Q: What does r2SCAN meta-GGA give for Ge2Mo5Ti (space group P-4m2) (at 8 GPa)?
A: The volume per atom is 15 Å³ per atom.

Q: What does r2SCAN meta-GGA give for Ba13Hg2Te13 (space group I4/mmm)?
A: The volume per atom is 43 Å³ per atom.

Q: What does r2SCAN+SOC give for IrSbP (space group P21/c) (-1.5% biaxial strain in the (001) plane)?
A: The volume per atom is 18 Å³ per atom.

Q: What does PET-MAD-S 1.6 (machine-learned potential) give for Fr3CuAg2Sb2 (space group C2/m)?
A: The volume per atom is 38 Å³ per atom.

Q: What does DFT (PBEsol) give for Ti3Co5Al4 (space group Pmm2)?
A: The volume per atom is 13 Å³ per atom.

Task: estimate the OFR2 result for AlInN2 (space group P3m1) (+0.5% isotropic strain within the (11-20) plane).
Answer: volume per atom 13 Å³ per atom

Task: estimate the r2SCAN meta-GGA result for Cd2S3Se2Zn3 (space group Imm2).
Answer: volume per atom 23 Å³ per atom

Q: What does r2SCAN meta-GGA give for Li2PaPt2 (space group R-3m)?
A: The volume per atom is 17 Å³ per atom.

Task: estimate the r2SCAN meta-GGA result for C6HfZr5 (space group C2/m).
Answer: volume per atom 13 Å³ per atom

Q: What does HSE06 hybrid DFT give for AlAs3In3Sb (space group Pmm2)?
A: The volume per atom is 29 Å³ per atom.

Q: What does r2SCAN meta-GGA give for BiLa2O12V3 (space group P-1)?
A: The volume per atom is 13 Å³ per atom.

Q: What does r2SCAN meta-GGA give for InNi8Sn2 (space group Immm)?
A: The volume per atom is 13 Å³ per atom.